Computed values

According to HSE06+D3, AgH4MoNO4 [I-4] has a unit cell volume (Z = 2) of 299.9 Å³.
At the PBE level, monoclinic silver tetrachloroaurate [C2/c] shows a cell volume V of 719.0 Å³, a number of formula units Z of 4 and a volume per atom of 29.96 Å³.
At the HSE06 level, BaInSn [P63mc] shows a cell volume V of 212.0 Å³, a number of formula units Z of 2 and a volume per atom of 35.33 Å³.
At the r2SCAN+rVV10 level, monoclinic Rb<sub>2</sub>LaNpTe<sub>4</sub> [P2/m] shows a cell volume of 317.2 Å³ and a number of atoms in the cell of 8.
According to r2SCAN, hexagonal aluminum diboride [P6/mmm] has a conventional cell volume (Z = 1) of 25.29 Å³ and a volume per atom of 8.430 Å³.
According to r2SCAN+rVV10, monoclinic cobalt(III) bromide [C2/m] has a cell volume V of 385.7 Å³ and a number of formula units Z of 4.
According to PET-OMAD-S+D3(BJ) (machine-learned potential), In2B4N3P3 [Amm2] has a unit cell volume of 341.0 Å³, a number of atoms in the cell of 24 and a volume per atom of 14.21 Å³.
According to HSE06, zinc-blende beryllium selenide has a unit-cell volume (Z = 4) of 136.6 Å³ and a volume per atom of 17.07 Å³.
At the optB86b-vdW level, orthorhombic GeAl [Cmmm] shows a unit cell volume (Z = 2) of 71.59 Å³.
At the BLYP level, hexagonal NaMgP [P6<sub>3</sub>mc] shows a volume of the unit cell of 158.6 Å³, a number of formula units Z of 2 and a volume per atom of 26.43 Å³.
According to PBEsol, InGaAl3As5 [Imm2] has a cell volume (20 atoms) of 477.2 Å³.
According to PBEsol, orthorhombic SnHfO<sub>4</sub> [Cmmm] has a volume of the conventional unit cell (12 atoms) of 147.7 Å³ and a volume per atom of 12.31 Å³.